Simulation summary

La3MgO (Cmmm, no. 65) by r²SCAN+rVV10 -> energy above the convex hull 52 meV atom⁻¹, cohesive energy (E_coh) 4.75 eV per atom, D(E_F) 0.78 per eV per atom, bare electronic specific heat coefficient γ 9.15 mJ/(mol K²), crystal density 5.63 g/cm³
Ca3Mg2Al (P4/mmm, no. 123) by DFT (r2SCAN) -> energy above the convex hull 46 meV atom⁻¹, cohesive energy (E_coh) 2.34 eV per atom, D(E_F) 0.63 per eV per atom, bare electronic specific heat coefficient γ 8.88 mJ/(mol K²), crystal density 1.85 g/cm³
Cs2K(CO3)2 (C2/m, no. 12) by DFT (r2SCAN) -> energy above the convex hull 17 meV atom⁻¹, cohesive energy (E_coh) 4.87 eV per atom, D(E_F) 0.80 per eV per atom, bare electronic specific heat coefficient γ 20.8 mJ/(mol K²), crystal density 3.53 g/cm³
TaCo2Ni (P4/mmm, no. 123) by DFT (r2SCAN) -> energy above the convex hull 20 meV atom⁻¹, cohesive energy (E_coh) 5.69 eV per atom, D(E_F) 0.26 per eV per atom, bare electronic specific heat coefficient γ 2.44 mJ/(mol K²), crystal density 12.54 g/cm³, formation energy per atom including spin-orbit coupling -0.180 eV per atom
PtAu7Zn4 (P-1, no. 2) by DFT (r2SCAN) -> energy above the convex hull 59 meV atom⁻¹, cohesive energy (E_coh) 3.15 eV per atom, D(E_F) 0.30 per eV per atom, bare electronic specific heat coefficient γ 8.4 mJ/(mol K²), crystal density 14.84 g/cm³, formation energy per atom including spin-orbit coupling -0.185 eV per atom
Cu3Ag2Au2 (C2/m, no. 12) by DFT (r2SCAN) -> energy above the convex hull 49 meV atom⁻¹, cohesive energy (E_coh) 3.47 eV per atom, D(E_F) 0.27 per eV per atom, bare electronic specific heat coefficient γ 4.41 mJ/(mol K²), crystal density 12.69 g/cm³, formation energy per atom including spin-orbit coupling -0.008 eV per atom
Mg5Zn (P4/mmm, no. 123) by DFT (r2SCAN) -> energy above the convex hull 32 meV atom⁻¹, cohesive energy (E_coh) 1.68 eV per atom, D(E_F) 0.41 per eV per atom, bare electronic specific heat coefficient γ 5.70 mJ/(mol K²), crystal density 2.48 g/cm³
V2RhIr9 (P4/mmm, no. 123) by DFT (r2SCAN) -> energy above the convex hull 25 meV atom⁻¹, cohesive energy (E_coh) 6.93 eV per atom, D(E_F) 0.79 per eV per atom, bare electronic specific heat coefficient γ 22.2 mJ/(mol K²), crystal density 19.24 g/cm³, formation energy per atom including spin-orbit coupling -0.356 eV per atom
La3Co7Ni2 (R-3m, no. 166) by DFT (r2SCAN) -> energy above the convex hull 90 meV atom⁻¹, cohesive energy (E_coh) 4.53 eV per atom, D(E_F) 0.32 per eV per atom, bare electronic specific heat coefficient γ 9.0 mJ/(mol K²), crystal density 8.42 g/cm³
CsEu2Cl6 (P-31m, no. 162) by r²SCAN+rVV10 -> energy above the convex hull 36 meV atom⁻¹, cohesive energy (E_coh) 4.08 eV per atom, D(E_F) 1.04 per eV per atom, bare electronic specific heat coefficient γ 22.14 mJ/(mol K²), crystal density 3.28 g/cm³
Fe2RhSn (F-43m, no. 216) by DFT (r2SCAN) -> energy above the convex hull 109 meV atom⁻¹, cohesive energy (E_coh) 4.64 eV per atom, D(E_F) 0.60 per eV per atom, bare electronic specific heat coefficient γ 5.68 mJ/(mol K²), crystal density 9.63 g/cm³, formation energy per atom including spin-orbit coupling -0.132 eV per atom
LaFeAl3 (Pm-3m, no. 221) by DFT (r2SCAN) -> energy above the convex hull 89 meV atom⁻¹, cohesive energy (E_coh) 4.21 eV per atom, D(E_F) 0.24 per eV per atom, bare electronic specific heat coefficient γ 2.85 mJ/(mol K²), crystal density 4.75 g/cm³
Y3Au4Ge2 (C2/m, no. 12) by DFT (r2SCAN) -> energy above the convex hull 39 meV atom⁻¹, cohesive energy (E_coh) 4.64 eV per atom, D(E_F) 0.27 per eV per atom, bare electronic specific heat coefficient γ 5.67 mJ/(mol K²), crystal density 10.43 g/cm³, formation energy per atom including spin-orbit coupling -0.905 eV per atom
Ti6IrIn (Pm-3) by DFT (r2SCAN) -> energy above the convex hull 43 meV atom⁻¹, cohesive energy (E_coh) 5.07 eV per atom, D(E_F) 1.16 per eV per atom, bare electronic specific heat coefficient γ 21.84 mJ/(mol K²), crystal density 7.39 g/cm³, formation energy per atom including spin-orbit coupling -0.368 eV per atom
Pt2MnGa (P4/mmm, no. 123) by DFT (r2SCAN) -> energy above the convex hull 21 meV atom⁻¹, cohesive energy (E_coh) 5.07 eV per atom, D(E_F) 0.20 per eV per atom, bare electronic specific heat coefficient γ 1.92 mJ/(mol K²), crystal density 14.55 g/cm³, formation energy per atom including spin-orbit coupling -0.685 eV per atom
ScRuPtAl (Pmmm, no. 47) by DFT (r2SCAN) -> energy above the convex hull 17 meV atom⁻¹, cohesive energy (E_coh) 5.93 eV per atom, D(E_F) 0.18 per eV per atom, bare electronic specific heat coefficient γ 1.72 mJ/(mol K²), crystal density 10.08 g/cm³, formation energy per atom including spin-orbit coupling -1.015 eV per atom
BaSrGa2Si2 (P-3m1, no. 164) by DFT (r2SCAN) -> energy above the convex hull 2 meV atom⁻¹, cohesive energy (E_coh) 3.70 eV per atom, D(E_F) 0.37 per eV per atom, bare electronic specific heat coefficient γ 5.22 mJ/(mol K²), crystal density 4.60 g/cm³
VS3 (P2_1/m, no. 11) by r²SCAN+rVV10 -> energy above the convex hull 88 meV atom⁻¹, cohesive energy (E_coh) 4.27 eV per atom, D(E_F) 0.26 per eV per atom, bare electronic specific heat coefficient γ 2.48 mJ/(mol K²), crystal density 3.57 g/cm³
ZrNi9Sb2 (P4/mmm) by DFT (r2SCAN) -> energy above the convex hull 54 meV atom⁻¹, cohesive energy (E_coh) 4.59 eV per atom, D(E_F) 0.62 per eV per atom, bare electronic specific heat coefficient γ 17.4 mJ/(mol K²), crystal density 9.44 g/cm³, formation energy per atom including spin-orbit coupling -0.196 eV per atom
CuAu4Ge (C2/m, no. 12) by DFT (r2SCAN) -> energy above the convex hull 103 meV atom⁻¹, cohesive energy (E_coh) 3.50 eV per atom, D(E_F) 0.29 per eV per atom, bare electronic specific heat coefficient γ 4.08 mJ/(mol K²), crystal density 14.59 g/cm³, formation energy per atom including spin-orbit coupling 0.075 eV per atom
BaAg2Zn (R-3m, no. 166) by DFT (r2SCAN) -> energy above the convex hull 45 meV atom⁻¹, cohesive energy (E_coh) 2.53 eV per atom, D(E_F) 0.49 per eV per atom, bare electronic specific heat coefficient γ 4.60 mJ/(mol K²), crystal density 6.59 g/cm³
Y2Ir2Ga (C2/c, no. 15) by DFT (r2SCAN) -> energy above the convex hull 0.0 meV atom⁻¹, cohesive energy (E_coh) 6.01 eV per atom, D(E_F) 0.64 per eV per atom, bare electronic specific heat coefficient γ 7.50 mJ/(mol K²), crystal density 10.36 g/cm³, formation energy per atom including spin-orbit coupling -0.933 eV per atom
MgNi6In6 (Immm, no. 71) by DFT (r2SCAN) -> energy above the convex hull 66 meV atom⁻¹, cohesive energy (E_coh) 3.54 eV per atom, D(E_F) 0.40 per eV per atom, bare electronic specific heat coefficient γ 12.3 mJ/(mol K²), crystal density 8.48 g/cm³
CaRu2Ga3 (Cmcm, no. 63) by DFT (r2SCAN) -> energy above the convex hull 21 meV atom⁻¹, cohesive energy (E_coh) 4.29 eV per atom, D(E_F) 0.46 per eV per atom, bare electronic specific heat coefficient γ 6.48 mJ/(mol K²), crystal density 6.93 g/cm³
Zr3Ir7Si4 (C2/m, no. 12) by DFT (r2SCAN) -> energy above the convex hull 0.0 meV atom⁻¹, cohesive energy (E_coh) 7.16 eV per atom, D(E_F) 0.38 per eV per atom, bare electronic specific heat coefficient γ 12.5 mJ/(mol K²), crystal density 13.39 g/cm³, formation energy per atom including spin-orbit coupling -1.032 eV per atom
PrZn11 (I4_1/amd, no. 141) by DFT (r2SCAN) -> energy above the convex hull 0.0 meV atom⁻¹, D(E_F) 0.23 per eV per atom, bare electronic specific heat coefficient γ 6.4 mJ/(mol K²), crystal density 7.65 g/cm³; vs experiment: density 7.35 g/cm³ (BaCd11 type, X-ray density, X-ray powder diffraction)
Li3CdSi (Cmcm, no. 63) by DFT (r2SCAN) -> energy above the convex hull 0.0 meV atom⁻¹, cohesive energy (E_coh) 2.36 eV per atom, D(E_F) 0.17 per eV per atom, bare electronic specific heat coefficient γ 2.05 mJ/(mol K²), crystal density 3.39 g/cm³
Co3GaAl3 (R-3m, no. 166) by DFT (r2SCAN) -> energy above the convex hull 111 meV atom⁻¹, cohesive energy (E_coh) 4.32 eV per atom, D(E_F) 0.37 per eV per atom, bare electronic specific heat coefficient γ 6.09 mJ/(mol K²), crystal density 6.06 g/cm³
Y2ZrIr3 (P6_3/mmc, no. 194) by DFT (r2SCAN) -> energy above the convex hull 0.0 meV atom⁻¹, cohesive energy (E_coh) 6.81 eV per atom, D(E_F) 0.48 per eV per atom, bare electronic specific heat coefficient γ 6.78 mJ/(mol K²), crystal density 12.05 g/cm³, formation energy per atom including spin-orbit coupling -0.916 eV per atom
ScAgGa2 (Pnma, no. 62) by DFT (r2SCAN) -> energy above the convex hull 5 meV atom⁻¹, cohesive energy (E_coh) 3.61 eV per atom, D(E_F) 0.13 per eV per atom, bare electronic specific heat coefficient γ 1.20 mJ/(mol K²), crystal density 6.94 g/cm³
Sr2Ag4ZnSn3 (P-4m2, no. 115) by DFT (r2SCAN) -> energy above the convex hull 49 meV atom⁻¹, cohesive energy (E_coh) 2.96 eV per atom, D(E_F) 0.44 per eV per atom, bare electronic specific heat coefficient γ 10.5 mJ/(mol K²), crystal density 6.96 g/cm³, formation energy per atom including spin-orbit coupling -0.329 eV per atom
Pd5SbSe2 (I4/mmm, no. 139) by r²SCAN+rVV10 -> energy above the convex hull 69 meV atom⁻¹, cohesive energy (E_coh) 4.15 eV per atom, D(E_F) 0.55 per eV per atom, bare electronic specific heat coefficient γ 10.40 mJ/(mol K²), crystal density 9.19 g/cm³, formation energy per atom including spin-orbit coupling -0.337 eV per atom